First-principles data

At the r2SCAN+rVV10 level, As2 Be1 K4 (#166) shows a net magnetization of 0.0 Bohr magnetons per atom. At the vdW-DF-cx level, Na1 S4 Ti2 (#160) shows a net magnetization of 0.0 Bohr magnetons per atom. According to r2SCAN+U, CrTi2O5 (C2/m) has a net magnetization of 0.5 Bohr magnetons per atom. At the PBE+U level, Ni5O8 (R-3m) shows a net magnetization of 0.0 Bohr magnetons per atom. According to HSE06, H4 Na2 Pd1 (#139) has a net magnetization of 0.0 Bohr magnetons per atom. At the r2SCAN+rVV10 level, FeSe2 (Pa-3) shows a net magnetization of 0.0 Bohr magnetons per atom. At the r2SCAN level, Cd1 Pb1 Y1 (#139) shows a net magnetization of 0.0 Bohr magnetons per atom. At the r2SCAN level, RaBaPo2 (P-3m1) shows a net magnetization of 0.0 Bohr magnetons per atom. At the r2SCAN level, CaPt3 (Pm-3m) shows a net magnetization of 0.0 Bohr magnetons per atom. At the r2SCAN level, Np1 O5 Tl4 (#87) shows a net magnetization of 0.0 Bohr magnetons per atom. At the r2SCAN level, Ca1 Mg1 O4 V2 (#166) shows a net magnetization of 0.0 Bohr magnetons per atom. At the r2SCAN+rVV10 level, Ta2BBr2 (P-3m1) shows a net magnetization of 0.0 Bohr magnetons per atom.